Calculated properties

TlAc<sub>2</sub>PuO<sub>8</sub> in P2/m, no. 10 by r²SCAN => electrons per atom (filled shells, Tl 6s) 0.9, band centre from the valence band top (filled shells, Tl 6s) -5.22 eV, electrons per atom (filled shells, Tl 6p) 0.6, band centre from the valence band top (filled shells, Tl 6p) -2.86 eV, electrons per atom (filled shells, Ac 6d) 1.0, band centre from the valence band top (filled shells, Ac 6d) -2.67 eV
Ti<sub>5</sub>Ru<sub>6</sub>Sb in Immm, no. 71 by r²SCAN => mean Bader basin volume (Ti) 9.2 Å³, mean Bader basin volume (Ru) 18.9 Å³, mean Bader basin volume (Sb) 16.9 Å³
LiBaP in P63/mmc, (11-20) surface, 9.0 Å film by MACE-MPA-0 (machine-learned potential) => surface energy 0.69 J/m²
antifluorite K<sub>2</sub>Te, point defect Na<sub>K</sub>, in the growth that favours it most by r2SCAN+rVV10 with HSE06 band edges => formation energy with Fermi level at valence band top (charge 0) 0.29 eV
HfGeTe4 in Cmc21, at 600 K by r2SCAN+rVV10 => median speed (heat carriers along the worst direction) 1.1 km/s, median lifetime (heat carriers along the worst direction) 44 ps
GeSb<sub>2</sub>Te<sub>4</sub> in R3m, no. 160 by r2SCAN+rVV10 => mean on site force constant (Ge) 64 N/m, mean on site force constant (Sb) 68 N/m, mean on site force constant (Te) 69 N/m
MnAu<sub>3</sub>Zn<sub>4</sub> in C2/m, no. 12 by r²SCAN => mean Bader charge (Mn) 0.64 e, mean Bader charge (Au) -0.58 e, mean Bader charge (Zn) 0.27 e
SrMg2Al2 in I4/mmm by r²SCAN => reflectance (450 nm) 54 %, reflectance (550 nm) 56 %, reflectance (633 nm) 64 %, reflectance (650 nm) 65 %